Crystal & Symmetry & System & Method & Seebeck coefficient S at T = 900 K and doping concentration 1e+18 cm⁻³ [μV K⁻¹] & Seebeck coefficient S at T = 900 K and doping concentration 1e+19 cm⁻³ [μV K⁻¹] & Seebeck coefficient S at T = 900 K and doping concentration 1e+20 cm⁻³ [μV K⁻¹] \\
\hline
ordered Mg0.5Hg0.5SiAs2 & I-4 & n-type conduction & HSE06 with spin–orbit coupling & -476 & -294 & -156 \\